formula & symmetry & system & functional & remark & result \\
\hline
Sc3Zn2Ga4 & No. 12 & - & r2SCAN & - & electronic density of states at the Fermi level N(EF) 0.47 per eV per atom \\
ScRhAu & P63/mmc & - & r2SCAN & - & formation enthalpy -0.7 eV per atom \\
Sr2Cu4As3P & No. 115 & - & r2SCAN & - & Sr 4d partial density of states at the Fermi level per eV per Sr atom 0.15; Cu 3d partial density of states at the Fermi level per eV per Cu atom 0.21; As 4s partial density of states at the Fermi level per eV per As atom 0.021; As 4p partial density of states at the Fermi level per eV per As atom 0.52; P 3p partial density of states at the Fermi level per eV per P atom 0.44 \\
VNbO5 & No. 129 & +1.5% uniaxial strain along [100], other dimensions held & optB88-vdW & - & calculated band gap 1.2 eV \\
Ti4TaAl3 & P4/mmm & - & r2SCAN & - & zz component of the Ti electric-field-gradient tensor in its principal axis system -2.97 ×10²¹ V/m²; EFG asymmetry parameter η at the Ti site 0.79; Ti quadrupolar coupling constant CQ (absolute value) 17.7 MHz; highest Ti NQR frequency 3.55 MHz; zz component of the Ta electric-field-gradient tensor in its principal axis system -9.68 ×10²¹ V/m²; EFG asymmetry parameter η at the Ta site 0.00 \\
Bi25GaO39 & No. 1 & substitutional Cl impurity at the O site, site 1a at 0.16 1.0 0.71 & HSE06 & - & trap level Et − Ev (-1/+1) 2.90 eV; trap depth Ec − Et (-1/+1) 0.53 eV \\
EuGdV2O8 & No. 119 & - & HSE06 & - & calculated band gap 3.5 eV \\
Cu4CdZnSn2S8 & No. 111 & - & r2SCAN + spin-orbit coupling & The undoped crystal's own electrons and holes change the coefficient by 10 μV/K or more up to 10¹⁹ per cm³ at 600 K and up to 10²⁰ at 900 K, and the second set's often at heavier doping and lower temperature too. Those values, of which some even have their sign reversed, hang on the gap, and on giving electrons and holes the same relaxation time. r2SCAN usually makes a gap too narrow. HSE06 gives these bands a gap of 1.13 eV & carrier concentration n = p in the undoped material at room temperature 1.9e+16 cm^-3; carrier concentration n = p in the undoped material at 600 K 1.2e+18 cm^-3; carrier concentration n = p in the undoped material at 900 K 6.9e+18 cm^-3 \\
CaAgO2 & No. 64 & - & HSE06 & - & calculated min. direct gap 0.71 eV; bandgap calculated with spin–orbit coupling (SOC) 0.50 eV \\
hexagonal perovskite Ba5Nb4O15 & - & - & rVV10 & - & formation enthalpy -3.2 eV per atom \\
CaTi2O4 & No. 59 & - & r2SCAN+U & - & Pugh's ratio B/G 1.93; longitudinal sound velocity 7.46 km/s; shear sound velocity 4.13 km/s; mean acoustic wave velocity 4.60 km/s; Debye temperature (ΘD) 590 K; minimum phonon thermal conductivity 1.6 W/m-K \\
Ba2ZnAs2 & No. 14 & - & r2SCAN+rVV10 & - & zz component of the Zn electric-field-gradient tensor in its principal axis system -15.5 ×10²¹ V/m²; EFG asymmetry parameter η at the Zn site 0.14; Zn quadrupolar coupling constant CQ (absolute value) 45.7 MHz; highest Zn NQR frequency 13.6 MHz \\
Fe3Ir2Pd & P4/mmm & - & r2SCAN & - & electronic density of states at the Fermi level N(EF) 0.59 per eV per atom \\
Y2GeO5 & C2/c & at 300 K & r2SCAN & - & κL 3.2 W/m-K; isotopically pure κph 3.2 W/m-K; lattice thermal conductivity including grain-boundary scattering (100 nm grains) 2.5 W/m-K; thermal diffusivity of the lattice 1.4 mm²/s; volumetric specific heat at constant volume 2.25 MJ/(m³ K); heat-capacity-weighted relative anharmonic linewidth (% of phonon frequency) 2.2 \\
LiGa(NH2)4 & P21 & electrons & r2SCAN + spin-orbit coupling & - & thermopower at 600 K for a doping level of 1e+18 cm⁻³ -484 μV K⁻¹; thermopower at 600 K for a doping level of 1e+19 cm⁻³ -289 μV K⁻¹; thermopower at 600 K for a doping level of 1e+20 cm⁻³ -118 μV K⁻¹ \\
Na3ZrV2Se6 & No. 12 & - & r2SCAN & - & Bader volume averaged over Na sites 9.3 Å3; Bader volume averaged over Zr sites 13.3 Å3; Bader volume averaged over V sites 11.5 Å3; Bader volume averaged over Se sites 32.8 Å3 \\
Cu2HgSiTe3Se & Cm & temperature: 300, mass of: Hg, mass: 65.0 & Boltzmann equation in the hybrid HSE06, with Hg's mass set to 65 & - & relative coherence contribution to the lattice thermal conductivity at room temperature (BTE, HSE06, mass of one element modified) 4.32 %; 4ph share of the total scattering rate of heat-carrying phonons at room temperature (HSE06 phonon BTE, mass substitution on one element) 17.3 %; phonon mean free path at 50% cumulative lattice thermal conductivity at room temperature (BTE, HSE06, one element's mass changed) 95.1 nm; a-axis lattice thermal conductivity at room temperature (BTE, HSE06, atomic mass of one element modified) 2.45 W/m-K; BTE-calculated LTC along the b axis at room temperature using the HSE06 hybrid functional with one element assigned a different mass 2.90 W/m-K; c-axis κL at room temperature (HSE06, phonon BTE, one element's mass modified) 2.34 W/m-K \\
BaRh2Ga9 & No. 191 & - & r2SCAN & - & mean atomic volume 19 Å³/atom \\
MgIr4ZnGa2 & No. 123 & - & r2SCAN & - & bulk modulus B 225 GPa \\
AuInO2 & No. 194 & - & r2SCAN & - & ∂Eg/∂p 10.2 meV/GPa; calculated hydrostatic deformation potential of the gap (dE_g/dlnV) -1.34 eV; calculated derivative of the smallest direct gap with respect to ln V -3.49 eV; bulk modulus 132 GPa \\
Ho3(SeO3)4F & P63mc & - & r2SCAN & - & formation enthalpy -2.2 eV per atom \\
FeRhPt3 & No. 63 & - & r2SCAN & - & zz component of the Fe electric-field-gradient tensor in its principal axis system -0.79 ×10²¹ V/m²; EFG asymmetry parameter η at the Fe site 0.67; zz component of the Rh electric-field-gradient tensor in its principal axis system -2.87 ×10²¹ V/m²; EFG asymmetry parameter η at the Rh site 0.46 \\
LuB6O9(OH)3 & No. 161 & - & r2SCAN & - & Bader volume averaged over Lu sites 11.1 Å3; Bader volume averaged over H sites 2.0 Å3; Bader volume averaged over B sites 1.4 Å3; Bader volume averaged over O sites 14.4 Å3 \\
amorphous Ge32Ga9Se59 & - & - & r2SCAN+D3 & a learned potential made the glass & calculated energy gap excluding band tails 1.625 eV \\